With r2SCAN+rVV10, we obtain for CsAuP (Cmce) a volume of the unit cell of 721.7 Å³ and a number of atoms in the cell of 24.
Calculations on In<sub>3</sub>Pu (Pm-3m) with r²SCAN yield a volume of the unit cell of 101.1 Å³ and a number of formula units Z of 1.
Calculations on MnSrGe (P4/nmm) with GGA-PBEsol yield a conventional cell volume of 142.3 Å³, a number of atoms in the cell of 6 and a volume per atom of 23.72 Å³.
With PET-MAD-S 1.6 (machine-learned potential), we obtain for Al<sub>3</sub>GaAs<sub>4</sub> (P2/m) a unit cell volume of 148.5 Å³ and a number of atoms in the cell of 8.